First-principles data

Calculations on HfMo2C2N (No. 156) with DFT-PBEsol yield a lowest optical-branch frequency at the BZ center (negative for an imaginary mode) of 81.52 cm^-1.